DFT results

Ag1 Au2 Cu1 (I4/mmm, No. 139)
functional: r2SCAN
cell volume V (Z = 2): 128.2 Å³

CsTl4F5 (C2/m)
functional: r2SCAN
cell volume V (Z = 2): 456.0 Å³

CuGaTe2 (copper gallium ditelluride) (C2/m, No. 12)
functional: PBE
remark: doubtful: it relaxed to a cell whose proportions differ from the given one's by over 8%
cell volume V: 184.1 Å³
number of atoms in the cell: 8

Co2 Cs5 F12 (P4/m, No. 83)
functional: r²SCAN+U
cell volume V: 379.8 Å³
number of atoms in the cell: 19

Ga1 Sr2 Te4 (P21/m, No. 11)
functional: PBEsol
cell volume V: 450.8 Å³
number of atoms in the cell: 14

Al1 Cu2 Si2 (P-3m1, No. 164)
functional: optB86b-vdW
cell volume V: 74.47 Å³
number of atoms in the cell: 5

Ag1 Pt3 Ru2 (P4/mmm, No. 123)
functional: r²SCAN-L
cell volume V (6 atoms): 91.95 Å³

Mo1 Ta1 V4 (Cmmm, No. 65)
functional: TM
cell volume V: 174.3 Å³
number of formula units Z: 2

cubic perovskite CsYbF3
functional: r²SCAN+rVV10
cell volume V: 94.90 Å³
number of atoms in the cell: 5

As2 Cu1 K4 Rb1 (P63/mmc, No. 194)
functional: r²SCAN+rVV10
cell volume V: 530.9 Å³
number of atoms in the cell: 16

As1 P1 Ru2 Ti2 (P-6, No. 174)
functional: MACE-MPA-0 (machine-learned potential)
cell volume V: 260.5 Å³
number of atoms in the cell: 18

InAl4N2P3 (R3m)
functional: LDA
cell volume V (hexagonal axes, Z = 3): 503.5 Å³
volume per atom: 16.78 Å³

As1 Sc1 Sr1 (P4/nmm, No. 129)
functional: r2SCAN
cell volume V: 178.3 Å³
number of formula units Z: 2
volume per atom: 29.71 Å³

CuAl2SiTe6 (P3)
functional: r²SCAN+rVV10
cell volume V (Z = 6): 1741 Å³

HfCo2Ga (Fm-3m)
functional: AM05
cell volume V: 208.8 Å³
number of formula units Z: 4
volume per atom: 13.05 Å³

InNbO4 (indium orthoniobate) (Cmcm, No. 63)
functional: r2SCAN
cell volume V: 354.7 Å³
number of atoms in the cell: 24

Cd2MgS3 (Imm2)
functional: PET-OMAD-S (machine-learned potential)
cell volume V (Z = 2): 287.5 Å³

Ba1 Li1 Sc1 Te3 (P21/m, No. 11)
functional: PBEsol
cell volume V: 363.3 Å³
number of formula units Z: 2
volume per atom: 30.28 Å³

Co1 O6 Ru1 Y2 (P21/c, No. 14)
functional: r2SCAN
cell volume V (20 atoms): 227.0 Å³

rutile ZnF2 (P42/mnm)
functional: PBE
cell volume V: 73.46 Å³
number of formula units Z: 2

Br3 Cl1 Ti1 (Cc, No. 9)
functional: rVV10
cell volume V: 569.8 Å³
number of formula units Z: 4

Ba2 Bi1 O2 Te3 Y1 (Cm, No. 8)
functional: PBEsol
cell volume V: 516.6 Å³
number of formula units Z: 2
volume per atom: 28.70 Å³

Pb4La4Ti7O24 (Cmce)
functional: r²SCANh
cell volume V (156 atoms): 2023 Å³

As2 Be1 Si3 (Cmc21, No. 36)
functional: r2SCAN
cell volume V: 464.9 Å³
number of formula units Z: 4